First-principles data

hexagonal MnF2 (space group P63mc)
functional: r²SCAN+U
net moment per formula unit: 0.00 μB

orthorhombic SrGe (space group P212121)
functional: r2SCAN
total spin moment per formula unit: 0.00 μB

tetragonal RbPtTl4Te2 (space group P4/mmm)
functional: r²SCAN+rVV10
net magnetic moment: 0.00 μB per formula unit

tetragonal Li2LaNdO4 (space group I-4m2)
functional: PBEsol
remark: another spin order may be lower
net moment per formula unit: 3.00 μB

hexagonal Pb2HgCl6 (space group P-6)
functional: r²SCAN+rVV10
total spin moment: 0.00 μB/formula unit

monoclinic MnFe3Ir3Pd (space group C2/m)
functional: r2SCAN
total magnetic moment: 0.00 μB per formula unit

hexagonal SrLuTcH6 (space group P63mc)
functional: r2SCAN
magnetic moment per formula unit: 0.00 μB

hexagonal Mo5Ge3 (space group P63/mcm)
functional: OFR2
total magnetic moment per formula unit: 0.00 μB

monoclinic RbAm2Cl8 (space group C2/m)
functional: r²SCAN+rVV10
magnetic moment: 11.0 μB per formula unit

orthorhombic Ba5Bi6 (space group Fdd2)
functional: r²SCAN+rVV10
net magnetic moment: 0.00 μB per formula unit

trigonal Y3Zr2N4 (space group P-3m1)
functional: PBEsol
magnetic moment per formula unit: 0.00 μB

monoclinic Sc2FeC2 (space group C2/m)
functional: r2SCAN
remark: other calculations of this phase find no net moment
total magnetization per formula unit: 1.61 μB

NaPt6Zn4In (space group I4/mmm)
functional: r2SCAN
magnetic moment per formula unit: 0.00 μB

triclinic CuRhO3 (space group P-1)
functional: r²SCAN+U+rVV10
total magnetization per formula unit: 0.00 μB

cubic Nb7Ga (space group Im-3m)
functional: PBE
magnetic moment: 0.00 μB per formula unit

A-Gd2O3
functional: PBE
remark: other calculations of this phase find no net moment
net magnetic moment: 14.0 μB per formula unit

rhombohedral PdPt2Cu (space group R-3m)
functional: r2SCAN
magnetic moment: 0.7 μB/formula unit

orthorhombic NbRuMo4 (space group Cmm2)
functional: PBEsol
total magnetic moment: 0.17 μB per formula unit

monoclinic AgRhTe4 (space group P21/c)
functional: r2SCAN
net moment: 0.00 μB/formula unit

tetragonal Ca2Eu2In2N (space group I41/amd)
functional: r2SCAN
remark: the magnetic order is undecided
magnetic moment: 0.00 μB/formula unit

tetragonal LiMn2CuP2 (space group P-4m2)
functional: HSE06
total magnetic moment per formula unit: 0.00 μB

double perovskite La2ZnIrO6
functional: r2SCAN
magnetic moment: 1.0 μB/formula unit

YHfN2 (space group R-3m)
functional: r2SCAN
magnetic moment: 0.00 μB per formula unit

KLa3PdPtTe3 (space group P-3m1)
functional: r²SCAN+rVV10
total magnetic moment per formula unit: 0.00 μB